Computed values

According to r²SCAN, YAgTeSe (P2/m, monoclinic) has a length of lattice vector a of 6.958 Å, a b-axis length of 4.259 Å, a c lattice constant of 7.276 Å, a density of 6.221 g/cc, a nearest-neighbor distance averaged over all atoms of 2.846 Å and a conventional unit cell angle β of 93.01 °.

At the HSE06 level, TbNi(SO4)(OH)3 (P2_12_12_1, orthorhombic) (remark: 4f levels left out) shows a calculated band gap Eg of 5.40 eV.

At the r2SCAN with HSE06 band edges level, nitrogen replacing oxygen (NO) in BaGeSi3O9 (P-6c2, hexagonal) (Wyckoff position 6k (0.41, 0.26, 0.25), at the defect's most favourable chemical potential limit) shows a formation energy at the VBM for charge state +2 of 1.78 eV, a formation energy at the VBM for charge state 0 of 3.18 eV and a formation energy at the VBM for charge state -1 of 5.55 eV.

At the r²SCAN level, SbB3O6 (C2) shows a shear modulus of elasticity of 40.1 GPa and a tensile modulus of 98.2 GPa.

According to HSE06 + spin-orbit coupling, electrons as charge carriers in WO3 (tungstia) (P6_3/mcm, hexagonal) has a Seebeck coefficient S at T = 900 K and doping concentration 1e+18 cm⁻³ of -612 uV/K, a Seebeck coefficient S at T = 900 K and doping concentration 1e+19 cm⁻³ of -417 uV/K, a Seebeck coefficient S at T = 900 K and doping concentration 1e+20 cm⁻³ of -238 uV/K and a Seebeck coefficient S at T = 900 K and doping concentration 1e+21 cm⁻³ of -86 uV/K.

At the r2SCAN+U level, NiCo(TeO3)2 (C2, monoclinic) shows a rate of change of the band gap with pressure of -4.5 meV/GPa, a calculated volume deformation potential of the band gap aV of 0.18 eV, a d(log moment)/d(log volume) of 0.07 and a bulk modulus B of 39.0 GPa.

According to r2SCAN+rVV10, HfSnBr6 (P-31c, trigonal) has a mean Bader effective charge QB of Hf of 2.30 e, a mean Bader effective charge QB of Sn of 1.22 e and a mean Bader effective charge QB of Br of -0.59 e.

At the r2SCAN+rVV10 level, C4H4Ag2O4S (P21/c) shows a number of electrons in occupied 4d states per Ag atom of 9.9, an occupied Ag 4d band center relative to the valence band maximum of -2.36 eV, a number of electrons in occupied 1s states per H atom of 0.6, an occupied H 1s band center relative to the valence band maximum of -6.35 eV, a number of electrons in occupied 2p states per C atom of 2.3 and an occupied C 2p band center relative to the valence band maximum of -6.35 eV.

According to r2SCAN+rVV10, Sr8As5Cl (I-4) has a mean Bader effective charge QB of Sr of 1.39 e, a mean Bader effective charge QB of As of -2.03 e and a mean Bader effective charge QB of Cl of -0.93 e.

At the r2SCAN+rVV10 level, CsRbNa2Br4 (P2/m, monoclinic) shows a m*h (2° off [101]) of 1.4 m_e, a hole effective mass along the b axis of 4.4 m_e and a m*h (5° off [10−1]) of 7.9 m_e.

At the r2SCAN+U level, NaCr3O8 (C2/m, monoclinic) shows a F_vib(50 K) of 77 meV per atom, a F_vib(100 K) of 75 meV per atom, a F_vib(200 K) of 66 meV per atom, a F_vib(298 K) of 50 meV per atom, a F_vib(600 K) of -34 meV per atom and a F_vib(1000 K) of -198 meV per atom.

At the r²SCAN level, BePbSb2 (I-42d, tetragonal) shows a wavenumber of the lowest-lying optical phonon at the Brillouin zone centre (negative if imaginary) of 44.68 cm^-1.

According to PBEsol, Sn substituting for In in Ba2SrIn (P4/mmm) (25% Sn) has a DOS within ~0.4 eV of EF of 1.136 states/eV per atom.

According to r2SCAN+rVV10 with HSE06 band edges, tetragonal AgAlS2(110) covered by rhombohedral In6WO12(12-3-1) has a VBO (In6WO12 relative to AgAlS2) of -1.63 eV and a CBO (In6WO12 relative to AgAlS2) of -1.10 eV.

According to r2SCAN+D3(BJ), CS2 (carbon bisulfide) (R-3m, rhombohedral) has a calculated band gap Eg of 3.10 eV.

At the r²SCAN level, Rb3ReBr2F6 (C2/m, monoclinic) shows a calculated Eg (direct) of 0.51 eV and a calculated Eg (with SOC) of 0.52 eV.